DFT (PBE) run on trigonal MgPb2F6 in P-3m1, #164 finished: unit cell volume (9 atoms) = 141.0 Å³